Computed values

AlAuSeS (Pma2) by rVV10 => unit cell volume 195.8 Å³, number of formula units Z 2, volume per atom 24.48 Å³
Cu2Ag3Sn (Cmmm) by PET-OMAD-S (machine-learned potential) (remark: doubtful: it relaxed to a cell whose proportions differ from the given one's by over 8%) => unit cell volume 190.1 Å³, number of formula units Z 2, volume per atom 15.84 Å³
Y2Au2Bi (P4/mbm) by r2SCAN => unit cell volume (Z = 2) 244.8 Å³
LaBa₂SbO₆ (Fm3̄m) by SevenNet-l3i5 (machine-learned potential) => unit cell volume 667.8 Å³, number of formula units Z 4
BaKSb (P6₃/mmc) by r2SCAN+rVV10 => unit cell volume (6 atoms) 229.5 Å³
CdAg₆Ge (P4/mmm) by r2SCAN+SOC => unit cell volume 140.7 Å³, number of atoms in the cell 8, volume per atom 17.59 Å³
LaYbTi2O6 (P4/mmm) by MACE-MPA-0 (machine-learned potential) => unit cell volume (10 atoms) 118.5 Å³
BiAlS₂ (C2/c) by PBEsol => unit cell volume 346.0 Å³, number of formula units Z 4
Cr₂BaO₄ (Pmn2₁) by PBE+U => unit cell volume (Z = 4) 393.4 Å³, volume per atom 14.05 Å³
Ag₃Cu (Pm3̄m) by PBEsol => unit cell volume (4 atoms) 61.85 Å³
Mg2LaSbO6 (R-3) by MACE-MPA-0 (machine-learned potential) => unit cell volume (hexagonal axes) 397.0 Å³, number of formula units Z 3
ordered Al₀.₅Ga₀.₅N (P3m1) by HSE06 => unit cell volume 130.3 Å³, number of atoms in the cell 12
Sr2Te3Se3 (Cm) by PBEsol => unit cell volume (16 atoms) 440.3 Å³
TiNi3-type ThPd3 (P63/mmc) by r2SCAN => unit cell volume (Z = 4) 296.3 Å³, volume per atom 18.52 Å³
Ti₆Ba₂O₁₃ (C2/m) by r2SCAN => unit cell volume (Z = 2) 533.8 Å³
vacancy-ordered double perovskite PtCs₂I₆ by rev-vdW-DF2 => unit cell volume 1453 Å³, number of formula units Z 4
PbI₂ (Cm) by PBE => unit cell volume 1773 Å³, number of formula units Z 12
Sc₂Si₄O₁₁ (P1̄) by r2SCAN => unit cell volume 195.2 Å³, number of formula units Z 1
tetragonal rutile VO₂ by PBEsol (remark: doubtful) => unit cell volume (Z = 2) 57.34 Å³
MoNb₂Ti (Fm3̄m) by OFR2 => unit cell volume (16 atoms) 266.7 Å³, volume per atom 16.67 Å³
Cr₅W (C2/m) by PET-OMat-S (machine-learned potential) => unit cell volume 149.1 Å³, number of atoms in the cell 12
Si₃Ge₅ (P4̄3m) by PBEsol => unit cell volume 174.5 Å³, number of formula units Z 1
Nb₄HfSb₄ (I4/m) by PBEsol => unit cell volume (Z = 2) 379.8 Å³
CdCsAs (P4/nmm) by LAK => unit cell volume 201.0 Å³, number of formula units Z 2